Calculated properties

According to PET-OMat-S (machine-learned potential), orthorhombic Cu4In3Sn in #25 has a unit-cell volume of 146.0 Å³ and a number of formula units Z of 1.
At the DFT-PBE level, β-gallium(III) selenide in #9 shows a unit-cell volume of 530.9 Å³, a number of formula units Z of 4 and a volume per atom of 26.55 Å³.
According to PET-OMat-S (machine-learned potential), trigonal Pd4Au3Ag2Sn3 in #164 has a unit-cell volume of 217.3 Å³, a number of atoms in the cell of 12 and a volume per atom of 18.11 Å³.
At the DFT-HSE06 level, rhombohedral LiK2BiF6 in #148 shows a unit-cell volume (hexagonal axes, Z = 3) of 477.5 Å³.
At the PBE+D3(BJ) level, monoclinic Ga2GeSiO7 in #8 shows a unit-cell volume of 249.0 Å³ and a number of atoms in the cell of 22.
At the DFT-r2SCAN level, trigonal LaNb7O19 in #150 shows a unit-cell volume of 681.5 Å³ and a number of atoms in the cell of 54.
According to HSEsol, orthorhombic CsNaP3 in #69 has a unit-cell volume (40 atoms) of 1033 Å³.
According to DFT-r2SCAN, tetragonal vanadium digermanide (VGe2) in #139 has a unit-cell volume (6 atoms) of 86.85 Å³.
According to r2SCAN+rVV10, monoclinic As2SeS2 in #14 has a unit-cell volume of 482.2 Å³ and a number of formula units Z of 4.
According to DFT-r2SCAN, hexagonal Li3PdCu3 in #176 has a unit-cell volume (14 atoms) of 176.8 Å³ and a volume per atom of 12.63 Å³.
At the LAK level, trigonal Ga3ScAl2N6 in #157 shows a unit-cell volume of 141.0 Å³ and a number of formula units Z of 1.
According to DFT-r2SCAN, eta-AuSn4 in #68 has a unit-cell volume (Z = 4) of 510.7 Å³.